{"compound": "Rh2AgGe", "space_group": "Fm-3m", "method": "PBEsol", "conventional cell volume (Z = 4) [Å³]": 229.9}